First-principles data

Within r2SCAN meta-GGA, Th₆Ni₅Bi₈ (I4̄, #82) is found to have a magnetic moment per formula unit of 0.00 μB.
NiPd7Pt4 (P-3m1) was studied in r2SCAN meta-GGA, where its magnetic moment per formula unit equals 0.95 μB.
Within r2SCAN meta-GGA, Sc7NbB24O48 (P1) (remark: the magnetic order is undecided) is found to have a magnetic moment per formula unit of 2.00 μB.
CsMnBr₃ (P6₃/mmc, #194) was studied in MS1 (remark: not the ground state), where its magnetic moment per formula unit equals 5.0 μB.
Within r2SCAN meta-GGA, Mn₅Ru (C2/m, #12) is found to have a magnetic moment per formula unit of 0.00 μB.
ferroelectric LiTaO3 (R3c) was studied in DFT (PBE), where its magnetic moment per formula unit equals 0.00 μB.
Y₃ZrP₄ (R3̄m, #166) was studied in r2SCAN meta-GGA, where its magnetic moment per formula unit equals 0.00 μB.
Within r2SCAN meta-GGA, Hf3Fe8Sn (R3m) is found to have a magnetic moment per formula unit of 15.97 μB.
WNi₂B₂ (Cmmm, #65) was studied in r2SCAN meta-GGA, where its magnetic moment per formula unit equals 0.00 μB.
Hf5TiC5 (C2/m) was studied in r2SCAN meta-GGA, where its magnetic moment per formula unit equals 0.00 μB.
Pr₄Zn₂P₂O₅ (Cmce, #64) was studied in r2SCAN meta-GGA (remark: 4f moments left out), where its magnetic moment per formula unit equals 0.00 μB.
BaSrCu₂S₃ (P2₁, #4) was studied in HSE06 hybrid DFT, where its magnetic moment per formula unit equals 0.00 μB.
FeIr₅ (C2/m, #12) was studied in revTPSS, where its magnetic moment per formula unit equals 0.00 μB.
Ba2TaS4 (I4/mmm) was studied in r2SCAN+rVV10, where its magnetic moment per formula unit equals 0.00 μB.
Na₄BeP₂ (R3̄m, #166) was studied in r2SCAN meta-GGA, where its magnetic moment per formula unit equals 0.00 μB.
Within r2SCAN meta-GGA, Ta2V4C3S3 (C2/c) is found to have a magnetic moment per formula unit of 0.00 μB.
Within r2SCAN meta-GGA, Zr₃Si₂AsSe₃ (Pmmn, #59) is found to have a magnetic moment per formula unit of 0.00 μB.
FeHPO₃ (Pnma, #62) was studied in HSE06 hybrid DFT, where its magnetic moment per formula unit equals 0.00 μB.
Within HSEsol, KBa₁₆Ag₁₅Sb₁₅P (P6̄m2, #187) is found to have a magnetic moment per formula unit of 0.00 μB.
Within r2SCAN meta-GGA, Sr5PtC2S2 (C2/m) is found to have a magnetic moment per formula unit of 0.00 μB.
RbNaNb₂S₄ (P3̄m1, #164) was studied in r2SCAN meta-GGA, where its magnetic moment per formula unit equals 0.00 μB.
Within DFT (PBEsol), Zr₃₆Au₁₇C₁₈P (P6̄m2, #187) is found to have a magnetic moment per formula unit of 0.00 μB.
CaCu₂TeBr₂ (C2/m, #12) was studied in HSEsol, where its magnetic moment per formula unit equals 0.00 μB.
Within AM05, Sr₃RuO₆ (R3̄, #148) is found to have a magnetic moment per formula unit of 2.0 μB.
Within r2SCAN+U, Mg₁₁Ni₂₄SnO₃₆ (Cmmm, #65) is found to have a magnetic moment per formula unit of 0.00 μB.
HgFeS₂ (I4̄2d, #122) was studied in r2SCAN meta-GGA, where its magnetic moment per formula unit equals 0.00 μB.
Within DFT (PBEsol), L12 Fe₃Ni (remark: doubtful) is found to have a magnetic moment per formula unit of 7.52 μB.
ZnCrO(PO₄) (C2/c, #15) was studied in r2SCAN+U, where its magnetic moment per formula unit equals 0.00 μB.
Within r2SCAN meta-GGA, MgPd2Sn (Fm-3m) is found to have a magnetic moment per formula unit of 0.00 μB.
PdP₄F₁₂ (I4̄3m, #217) was studied in r2SCAN+rVV10, where its magnetic moment per formula unit equals 0.00 μB.
Within r2SCAN+rVV10, C₁₃H₁₄CuN₂O₆ (P1̄, #2) is found to have a magnetic moment per formula unit of 0.00 μB.
Li2CdSiS4 (Pc) was studied in HSEsol, where its magnetic moment per formula unit equals 0.00 μB.